Task: estimate the r2SCAN result for ScZr₂Ru (space group P4mm, No. 99).
Answer: average partial charge on scandium by Bader partitioning 1.37 e, average partial charge on zirconium by Bader partitioning 0.33 e and average partial charge on ruthenium by Bader partitioning -2.02 e

Q: What does r2SCAN give for La₃Pd₇Ag₂ (space group R-3m, No. 166)?
A: The interband contribution to ε2 at 0.5 eV is 74, the interband contribution to ε2 at 0.75 eV is 51, the interband contribution to ε2 at 1 eV is 31, the interband contribution to ε2 at 1.25 eV is 28, the interband contribution to ε2 at 1.5 eV is 27 and the interband contribution to ε2 at 2 eV is 20.

Task: estimate the r2SCAN result for VMoGaC (space group P63mc).
Answer: abs. cross section per particle volume (small sphere in water, 400–700 nm) 10 μm²/μm³ and abs. cross section per particle volume (small sphere in water, 700–1350 nm) 6.0 μm²/μm³

Q: What does r2SCAN+D3 give for non-crystalline Ge₃₂S₆₈ (remark: a learned potential made the glass)?
A: The formation energy is -0.266 eV atom⁻¹.

Q: What does PBEsol give for Na₂HgSnSSe₃ (space group Cm, No. 8)?
A: The average distance from the Na site to its 4 nearest neighbors is 2.807 Å.

Q: What does r2SCAN + spin-orbit coupling give for SrGeSe₂ (space group Pmc2₁, No. 26) (remark: The undoped crystal's own electrons and holes change the coefficient by 10 μV/K or more up to 10¹⁸ per cm³ at 900 K, and the second set's often at heavier doping and lower temperature too. Those values hang on the gap, and on giving electrons and holes the same relaxation time. r2SCAN usually makes a gap too narrow. HSE06 gives these bands a gap of 1.07 eV)?
A: The intrinsic a-axis conductivity per unit relaxation time (σa/τ) at T = 600 K is 0.0012 ×10¹⁸ per Ω m s, the intrinsic a-axis conductivity per unit relaxation time (σa/τ) at T = 900 K is 0.044 ×10¹⁸ per Ω m s, the intrinsic b-axis conductivity per unit relaxation time (σb/τ) at T = 600 K is 0.00092 ×10¹⁸ per Ω m s, the intrinsic b-axis conductivity per unit relaxation time (σb/τ) at T = 900 K is 0.032 ×10¹⁸ per Ω m s, the relaxation-time-normalized electrical conductivity of the undoped crystal parallel to the c axis at 600 K is 0.00060 ×10¹⁸ per Ω m s and the relaxation-time-normalized electrical conductivity of the undoped crystal parallel to the c axis at 900 K is 0.019 ×10¹⁸ per Ω m s.

Q: What does r2SCAN and HSE06 give for BaLa₄Cu₅O₁₂ (space group P4/m, No. 83)?
A: The εs is 22.2.

Q: What does r2SCAN give for a F–vacancy defect pair (F_O–V_Ti) in rutile (TiO₂) (remark: sensitive to the host's soft mode; the host may rearrange around F_O–v_Ti(+1); F_O–v_Ti can rearrange into a lower defect; the host may rearrange around v_Ti(0))?
A: The pair binding energy (isolated defects minus complex) for F_O• + V_Ti× -> (F_O–V_Ti)• is 0.32 eV.

Q: What does r2SCAN+rVV10 give for K₃Te₂S (space group P-62m, No. 189)?
A: The n(S 3p) per atom summed over filled states is 4.8 and the centroid of the occupied S 3p PDOS (E_VBM = 0) is -2.45 eV.

Task: estimate the WC result for PbGe₈Si₃ (space group P3m1, No. 156) (shear strain of +1.5% between the [1-100] and [11-20] directions).
Answer: calculated Eg 0.00 eV

Task: estimate the r2SCAN with HSE06 band edges result for F on the S site (F_S) in Y₃CuSiS₇ (space group P6₃, No. 173) (6c site (0.11, 0.58, 0.74), most favorable growth conditions for this defect).
Answer: formation energy with the Fermi level at midgap 1.00 eV

Q: What does r2SCAN shifted to the HSE06 gap give for Cs4UO2(CO3)3 (space group C2/c)?
A: The refractive index at 589 nm at 45° to the c axis is 1.61, the b-axis refractive index at 589 nm is 1.69 and the n (λ = 589 nm, E at 42° to a) is 1.70.

Q: What does r2SCAN give for Bi₂Pd₂O₇ (space group Fd-3m, No. 227)?
A: The nearest-neighbour bond length d(Pd–O) is 2.02 Å and the nearest-neighbour bond length d(Bi–O) is 2.25 Å.

Task: estimate the HSE06 result for the (110) surface of AgCuIn₂Te₂Se₂ (space group C2, No. 5) (top layer Te, then In, from the bulk band edges).
Answer: E_vac − E_CBM 4.64 eV

Q: What does LDA give for RuRhNiAg (space group Cmm2, No. 35)?
A: The density of electronic states g(E) within roughly 0.2 eV on either side of the Fermi level is 1.478 states/eV per atom and the Fermi-surface average of vF is 2.531 10⁵ m/s.

Task: estimate the r2SCAN result for LaY3Au2 (space group Pmc21).
Answer: interband contribution to ε2 at 0.5 eV 49, interband contribution to ε2 at 0.75 eV 30, interband contribution to ε2 at 1 eV 31, interband contribution to ε2 at 1.25 eV 29, interband contribution to ε2 at 1.5 eV 25 and interband contribution to ε2 at 2 eV 17

Task: estimate the r2SCAN result for PrRhGe (space group Pnma, No. 62).
Answer: n(Pr 5d) per atom summed over filled states 2.2, occupied Pr 5d band centre relative to EF -2.40 eV, n(Rh 4d) per atom summed over filled states 8.3, occupied Rh 4d band centre relative to EF -2.47 eV, n(Ge 4s) per atom summed over filled states 1.4 and occupied Ge 4s band centre relative to EF -8.91 eV

Q: What does r2SCAN give for Ti₃Cu₂ (space group I4/mmm, No. 139)?
A: The abs. cross section per particle volume (small sphere in water, 400–700 nm) is 13 μm²/μm³ and the abs. cross section per particle volume (small sphere in water, 700–1350 nm) is 5.0 μm²/μm³.

Task: estimate the r2SCAN and r2SCAN+rVV10 result for Sn2TeS3 (space group C2/m).
Answer: εs 16.0

Q: What does r2SCAN give for the (10-14) surface of Ti2AlN (space group R-3m) (ending in Ti over AlN)?
A: The surface formation energy is 1.59 J/m².

Task: estimate the r2SCAN+U result for VOF (space group Pnma, No. 62).
Answer: ΔHf -2.82 eV atom⁻¹

Q: What does r2SCAN shifted to the HSE06 gap give for K6O(AsO4)Cl (space group F-43m)?
A: The absorption threshold for vertical transitions at α = 10 μm⁻¹ is 4.38 eV, the 589 nm absorption coefficient due to k-conserving transitions is 0.00 per μm and the maximum theoretical PV efficiency for a 0.5-micrometer-thick absorber (direct absorption only) is 3.1 %.

Task: estimate the r2SCAN+rVV10 result for PdGeSe3 (space group C2/m) (at 300 K).
Answer: median MFP of heat-carrying phonons 37 nm, median phonon group velocity (heat-carrying modes) 2.0 km s⁻¹ and median phonon scattering time for heat-carrying modes 16 ps

Task: estimate the rev-vdW-DF2 result for GeSiC₃ (space group R-3m, No. 166).
Answer: minimum optical phonon frequency ω_min at the Γ point (imaginary modes negative) 111.8 cm-1

Task: estimate the r2SCAN result for Th₅Si₆ (space group Cmmm, No. 65).
Answer: shear modulus of elasticity 44 GPa and E 116 GPa

Q: What does r2SCAN give for YIrO₄ (space group P2₁/c, No. 14)?
A: The separation of the two highest valence bands in the VBM spin channel is 0.00 eV.

Task: estimate the r2SCAN result for Mg₃Au₄Ga₇ (space group C2/m, No. 12).
Answer: V/N 18.1 Å3/atom

Task: estimate the r2SCAN+rVV10 with HSE06 band edges result for Cu(110) (Fm-3m) deposited on GdScO₃(100) (Pnma) (remark: this method failed a lab check: a barrier's change between two metals on one substrate; 4f levels left out).
Answer: n-type Schottky barrier 2.71 eV and p-type Schottky barrier 3.57 eV

Q: What does r2SCAN give for Ba3Al2Si3 (space group Cmcm)?
A: The g(EF) is 0.20 per eV per atom.

Task: estimate the HSE06 result for Ca3UHf2N6 (space group C2/m).
Answer: calculated Eg 0.00 eV

Task: estimate the LDA result for the (110) surface of MgNi2Al (space group P4/mmm) (8.1 Å film).
Answer: work function 4.48 eV

Q: What does r2SCAN give for Ti₃Sb (space group I4/mcm, No. 140)?
A: The bulk elastic modulus is 113 GPa.